First-principles data

| Formula | Space group | Method | Cell volume [Å³] | Number of atoms in the cell |
|---|---|---|---|---|
| Sc2S2Se | P-3m1 | PBE+D3(BJ) | 135.2 | 5 |